PBEsol run on NbPd2 (space group Immm) finished: unit cell volume (Z = 2) = 91.52 Å³
HSE06 run on CdS2Zn (space group #31) finished: unit cell volume = 180.4 Å³, number of formula units Z = 2